DFT results

Y2Pd2In (space group P4/mbm, #127) / DFT-r2SCAN / rms displacement at 298 K (Y, c): 0.085 Å / rms displacement at 298 K (Y, perpendicular to c): 0.098 Å / rms displacement at 298 K (Pd, c): 0.107 Å / rms displacement at 298 K (Pd, perpendicular to c): 0.101 Å / rms displacement at 298 K (In, c): 0.133 Å / rms displacement at 298 K (In, perpendicular to c): 0.094 Å
MnAl2 (space group C2/c) / DFT-r2SCAN / largest spin moment within a sphere: 2.85 μB
SrAgTe2S4 (space group I-42m, #121) / DFT-r2SCAN / states at the Fermi level: 0.23 per eV per atom
a-As39Ge26S35 / r2SCAN with HSE06's shift (remark: a learned potential made the glass) / refractive index at 1550 nm: 3.005
La2YTe3 (space group Immm, #71) / r2SCAN+rVV10 / electrons per atom (filled shells, La 5d): 2.3 / electrons per atom (filled shells, La 4f): 0.2 / band centre from the Fermi level (filled shells, La 4f): -1.96 eV / electrons per atom (filled shells, Y 4d): 2.1 / electrons per atom (filled shells, Te 5s): 1.6 / band centre from the Fermi level (filled shells, Te 5s): -12.47 eV
Ca2CuO2Br2 (space group I4/mmm, #139) / GW (G₀W₀@r2SCAN) / theoretical least direct gap: 2.39 eV / quasiparticle weight at valence top: 0.68 / quasiparticle weight at conduction bottom: 0.66
ScHfRuCu (space group F-43m, #216) / HISS+SOC / volume: 16.7 Å³/atom
amorphous Si73Ca16Al11 oxide / DFT-r2SCAN (remark: a learned potential made the glass) / static dielectric constant: 5.507
Rb2GeTeO6 (space group R3, #146) / derived from HSE06, and from the study of self-trapping (r2SCAN, with the carrier's self-interaction removed), with any spin-orbit correction / theoretical band gap, with any spin-orbit shift, less the depth of the self-trapped hole's level: 1.68 eV
TaCr2B6 (space group P6/mmm, #191) / DFT-r2SCAN / elastic constant (C11): 630 GPa / elastic constant (C12): 98.2 GPa / elastic constant (C13): 93.9 GPa / elastic constant (C33): 451 GPa / elastic constant (C44): 178 GPa
Cs2PtC2 (space group P-3m1, #164), missing carbon atom / r2SCAN with HSE06 band edges / transition level above valence band (+2/+1): 0.18 eV / transition level below conduction band (+2/+1): 1.75 eV / transition level above valence band (+1/0): 0.81 eV / transition level below conduction band (+1/0): 1.12 eV / transition level above valence band (0/-1): 1.85 eV / transition level below conduction band (0/-1): 0.08 eV
Co3Ni2Cu2 (space group C2/m, #12) / DFT-PBEsol / theoretical band gap: 0.00 eV